1. C12H16N2O4 in P21/c, no. 14: r2SCAN+rVV10 me* along a 2.7 m₀
2. F-43m AlAs(110) on P-1 Nb2Se9(010): r2SCAN+rVV10 with HSE06 band edges Ev(AlAs) - Ev(Nb2Se9) -0.11 eV, Ec(AlAs) - Ec(Nb2Se9) 0.39 eV
3. RaLa2Fe2O7 in I4/mmm, no. 139: HSE06 magnitude of the largest Fe magnetic moment within atomic spheres 3.95 μ_B
4. MnIn2HfO6 in R3: r2SCAN+U unsigned quadrupole coupling constant (QCC) of Hf 909 MHz, Hf NQR frequency ν_NQR (highest line) 195 MHz
5. AlB3As4 in R3m, no. 160: PET-OMat-S (machine-learned potential) atomic volume 16.1 Å3/atom
6. BaVF6 in R-3m, no. 166: r2SCAN-L (remark: doubtful) hole effective mass mh* harmonically averaged over directions 8.960 m₀
7. NaOsO4 in I41/a, no. 88: r²SCAN energy separation to the next valence band of the same spin 2.81 eV
8. NaAl(CO3)(OH)2 in Imma, no. 74: r²SCAN conduction-band density-of-states effective mass 0.57 m₀, NC (300 K) 1.1e+19 cm^-3, energy separation to the next conduction band 0.58 eV, mh* 7.6 m₀, hole DOS effective mass 10 m₀, Nv at 300 K 8.2e+20 cm^-3
9. InAsSe3 in Cmc21, no. 36, holes: r2SCAN + SOC (remark: The undoped crystal's own electrons and holes change the coefficient by 10 μV/K or more up to 10¹⁸ per cm³ at 900 K, and the second set's often at heavier doping and lower temperature too. Those values hang on the gap, and on giving electrons and holes the same relaxation time. r2SCAN usually makes a gap too narrow. HSE06 gives these bands a gap of 1.12 eV) Seebeck coefficient S at T = 900 K and doping concentration 1e+18 cm⁻³ 403 μV K⁻¹, Seebeck coefficient S at T = 900 K and doping concentration 1e+19 cm⁻³ 508 μV K⁻¹, Seebeck coefficient S at T = 900 K and doping concentration 1e+20 cm⁻³ 317 μV K⁻¹, Seebeck coefficient S at T = 900 K and doping concentration 1e+21 cm⁻³ 133 μV K⁻¹
10. PtAg2Au2 in P-1, no. 2: r²SCAN N_5d(EF) of Pt in states/(eV·Pt atom) 0.39, N_4d(EF) of Ag in states/(eV·Ag atom) 0.045, N_5d(EF) of Au in states/(eV·Au atom) 0.075
11. MgHfN2 in R-3m, no. 166: r2SCAN + SOC undoped electrical conductivity over relaxation time along the a axis at 900 K 0.00094 ×10¹⁸ per Ω m s, intrinsic c-axis conductivity normalised by the relaxation time τ at 900 K 0.00086 ×10¹⁸ per Ω m s
12. L21 Co2FeSi(100)/NaCl-type KH(100) Schottky contact: r2SCAN+rVV10 with HSE06 band edges (remark: this method failed a lab check: a barrier's change between two metals on one substrate) n-SBH 0.38 eV, p-SBH 4.12 eV